{"compound": "SrTl", "space_group": "Pm-3m", "method": "SCAN", "D(E) averaged from about 0.2 eV below to about 0.2 eV above EF [states/eV per atom]": 0.526, "average electron speed at the Fermi level [10⁵ m/s]": 8.666}
{"compound": "YAu2Ga2", "space_group": "I4/mmm", "method": "optB86b-vdW", "D(E) averaged from about 0.2 eV below to about 0.2 eV above EF [states/eV per atom]": 0.457}
{"compound": "Pu4BiPb3", "space_group": "Pm-3m", "method": "v2-sregTM", "remark": "not the ground state", "D(E) averaged from about 0.2 eV below to about 0.2 eV above EF [states/eV per atom]": 3.193, "spin polarization around the Fermi energy [%]": 65.20, "highest spin moment of any atom [Bohr magnetons]": 5.228}
{"compound": "Zn2AuAl", "space_group": "P4/mmm", "method": "GGA-PBEsol", "remark": "doubtful", "D(E) averaged from about 0.2 eV below to about 0.2 eV above EF [states/eV per atom]": 0.288, "average electron speed at the Fermi level [10⁵ m/s]": 10.91}
{"compound": "MoZn", "space_group": "I4/mmm", "system": "(100) in-plane biaxial strain of +2%, no out-of-plane cell relaxation", "method": "optPBE-vdW", "D(E) averaged from about 0.2 eV below to about 0.2 eV above EF [states/eV per atom]": 0.410}
{"compound": "Ta3Co2Cu", "space_group": "P-3m1", "method": "GGA-PBEsol", "D(E) averaged from about 0.2 eV below to about 0.2 eV above EF [states/eV per atom]": 0.778, "Voigt–Reuss–Hill shear modulus [GPa]": 54.07, "E_VRH [GPa]": 149.8, "elastic tensor component C11 [GPa]": 314.3, "elastic tensor component C12 [GPa]": 198.8, "elastic tensor component C13 [GPa]": 144.4}
{"compound": "InGaPSb", "space_group": "R3m", "method": "r²SCAN", "D(E) averaged from about 0.2 eV below to about 0.2 eV above EF [states/eV per atom]": 0.058}
{"compound": "Ti2B", "space_group": "R-3m", "method": "GGA-PBEsol", "D(E) averaged from about 0.2 eV below to about 0.2 eV above EF [states/eV per atom]": 0.913, "average electron speed at the Fermi level [10⁵ m/s]": 2.367}